{"formula": "tetragonal SnZn₂Ir₄Ge", "sg": "P4/mmm", "xc": "r²SCAN", "width of hyperbolic range [eV]": 0.00, "mean interband ε2 from 800 to 2500 nm": 16}
{"formula": "rhombohedral In₃Cu₈Ca", "sg": "R3m", "xc": "r²SCAN", "width of hyperbolic range [eV]": 0.00, "mean interband ε2 from 800 to 2500 nm": 44}
{"formula": "tetragonal Ag₂MgSc₃", "sg": "P4/mmm", "xc": "r²SCAN", "width of hyperbolic range [eV]": 0.00, "mean interband ε2 from 800 to 2500 nm": 20}
{"formula": "monoclinic PtPd₂Sb₄", "sg": "C2/m", "xc": "r²SCAN", "width of hyperbolic range [eV]": 0.00, "mean interband ε2 from 800 to 2500 nm": 47}